First-principles data

When a Si_Mg center in Na2MgSi5O12 clinopyroxene (in the growth that favours it most) is calculated with r2SCAN with HSE06 band edges (remark: further charges may be stable), the formation energy with Fermi level in mid gap is 2.04 eV.
We ran r2SCAN with HSE06 band edges on interstitial H in scheelite LuNbO4 (I41/a) (in the growth that favours it most) and found that its formation energy with Fermi level in mid gap is 0.91 eV.
We ran r2SCAN with HSE06 band edges on a V_O center in β-bismuth tetratitanate (site 4i at 0.06 0 0.67, in the growth that favours it most) (remark: further charges may be stable; By its imaginary polar vibration the perfect crystal would distort at 0 K, and these numbers are for the undistorted form) and found that its formation energy with Fermi level in mid gap is 0.03 eV.
We ran r2SCAN+rVV10 with HSE06 band edges on a H_i center in Ag2Ga2Te3Se (#5) (in the growth that favours it most) and found that its formation energy with Fermi level in mid gap is 1.73 eV.
We ran r2SCAN with HSE06 band edges on an O_P center in Be2SnGeP4 (#82) (in the growth that favours it most) and found that its formation energy with Fermi level in mid gap is 3.36 eV.
We ran r2SCAN with HSE06 band edges on interstitial O in BaMg3(CO3)4 (R32) (in the growth that favours it most) (remark: further charges may be stable) and found that its formation energy with Fermi level in mid gap is 1.95 eV.
We ran r2SCAN with HSE06 band edges on a Cu_i center in beta-boric oxide (in the growth that favours it most) (remark: further charges may be stable) and found that its formation energy with Fermi level in mid gap is 4.59 eV.
When O vacancy in La2TiO5 (Pnma) (site 4c at 0.26 0.25 0.38, in the growth that favours it most) is calculated with r2SCAN with HSE06 band edges (remark: further charges may be stable), the formation energy with Fermi level in mid gap is -2.38 eV.
When a Se_Cl center in C14H14Cl2N4Zn (#4) (site 2a at 0.39 0.02 0.13, in equilibrium with the phases into which the crystal would decompose) is calculated with r2SCAN+rVV10 with HSE06 band edges, the formation energy with Fermi level in mid gap is 1.48 eV.
We ran r2SCAN with HSE06 band edges on a F_O center in Ca4LaO(BO3)3 (LaCOB) (#8) (site 2a at 0.17 0 0.08, in the growth that favours it most) and found that its formation energy with Fermi level in mid gap is -0.19 eV.
We ran r2SCAN with HSE06 band edges on La on Sr's site in BaSrMgSi2O7 (P21) (in the growth that favours it most) (remark: further charges may be stable) and found that its formation energy with Fermi level in mid gap is -1.06 eV.
We ran r2SCAN with HSE06 band edges on a Mo_Ca center in scheelite-type calcium molybdenum oxide (in the growth that favours it most) (remark: further charges may be stable) and found that its formation energy with Fermi level in mid gap is 1.40 eV.
When Mg on In's site in CuInTe2 (I-42d) (in the growth that favours it most) is calculated with r2SCAN+rVV10 with HSE06 band edges, the formation energy with Fermi level in mid gap is 0.04 eV.
We ran r2SCAN+rVV10 with HSE06 band edges on a dysprosium-for-indium substitution in In₂Zn₃Se₆ (No. 146) (3a (0, 0, 0.16), allowed μ_i giving the lowest defect ΔH_f) and found that its formation energy with Fermi level in mid gap is 1.17 eV.
When a Mg_Cu center in SrCu2O2 (#141) (in the growth that favours it most) is calculated with r2SCAN with HSE06 band edges (remark: further charges may be stable), the formation energy with Fermi level in mid gap is 2.48 eV.
When a Se_Zn center in ZnBe2Se3 (#9) (in the growth that favours it most) is calculated with r2SCAN with HSE06 band edges, the formation energy with Fermi level in mid gap is 2.30 eV.
We ran r2SCAN+rVV10 with HSE06 band edges on interstitial H in CsK2Sb (Fm-3m) (in the growth that favours it most) (remark: further charges may be stable) and found that its formation energy with Fermi level in mid gap is 1.37 eV.
When a Li_Mg center in MgGeN2 (magnesium germanium nitride) (#122) (in equilibrium with the phases into which the crystal would decompose) is calculated with r2SCAN with HSE06 band edges (remark: further charges may be stable), the formation energy with Fermi level in mid gap is 1.51 eV.
When an In_Ga center in Zn3InGaO6 (#160) (in the growth that favours it most) is calculated with r2SCAN with HSE06 band edges, the formation energy with Fermi level in mid gap is 0.56 eV.
When Ni on Pt's site in PtS (P42/mmc) (in the growth that favours it most) is calculated with r2SCAN with HSE06 band edges (remark: further charges may be stable), the formation energy with Fermi level in mid gap is 0.16 eV.
When an As_Al center in chalcopyrite Ga0.5Al0.5As (in the growth that favours it most) is calculated with r2SCAN with HSE06 band edges (remark: further charges may be stable), the formation energy with Fermi level in mid gap is 1.46 eV.
When a N_Te center in RuTe2 (ruthenium ditelluride) (#205) (in the growth that favours it most) is calculated with r2SCAN with HSE06 band edges (remark: further charges may be stable), the formation energy with Fermi level in mid gap is 3.56 eV.
We ran r2SCAN with HSE06 band edges on interstitial H in La3YO6 (Ia-3) (in the growth that favours it most) (remark: further charges may be stable) and found that its formation energy with Fermi level in mid gap is 0.39 eV.
We ran r2SCAN+rVV10 with HSE06 band edges on Ag vacancy in Ag2CdSiSe3S (Cm) (in the growth that favours it most) and found that its formation energy with Fermi level in mid gap is -0.09 eV.
We ran r2SCAN+rVV10 with HSE06 band edges on a Te_Cd center in ordered Hg0.125Cd0.875Te (#216) (site 24g at 0.0 0.25 0.25, in the growth that favours it most) (remark: further charges may be stable) and found that its formation energy with Fermi level in mid gap is 1.46 eV.
We ran r2SCAN+rVV10 with HSE06 band edges on S vacancy in ScInS3 (Cmc21) (site 4a at 0 0.27 0.27, in the growth that favours it most) (remark: further charges may be stable) and found that its formation energy with Fermi level in mid gap is 1.98 eV.
When interstitial Cu in sulvanite-type Cu3VTe4 (P-43m) (in the growth that favours it most) is calculated with r2SCAN+rVV10 with HSE06 band edges, the formation energy with Fermi level in mid gap is 0.56 eV.
We ran r2SCAN with HSE06 band edges on C on Ge's site in Ge5Si11 (Cm) (site 2a at 0.53 0 0.61, in the growth that favours it most) and found that its formation energy with Fermi level in mid gap is 2.25 eV.
When a Zr_Lu center in LuBiO3 (#15) (site 4c at 0.25 0.25 0, in the growth that favours it most) is calculated with r2SCAN with HSE06 band edges, the formation energy with Fermi level in mid gap is -0.19 eV.
When an I_Se center in Nb2Se9 (#2) (site 2i at 0.23 0.43 0.09, in the growth that favours it most) is calculated with r2SCAN+rVV10 with HSE06 band edges (remark: further charges may be stable), the formation energy with Fermi level in mid gap is 1.17 eV.
When a Ti_Ta center in LaTaO4 (lanthanum orthotantalate) (#36) (in the growth that favours it most) is calculated with r2SCAN with HSE06 band edges (remark: further charges may be stable; The perfect crystal gains by a distortion that a defect or a carrier set off in another calculation, so it is probably unstable at 0 K, and these numbers are for the undistorted form), the formation energy with Fermi level in mid gap is 0.27 eV.
We ran r2SCAN+rVV10 with HSE06 band edges on a V_Se center in AgIn5Se8 (#111) (site 4n at 0.28 0.28 0.88, in the growth that favours it most) and found that its formation energy with Fermi level in mid gap is 1.16 eV.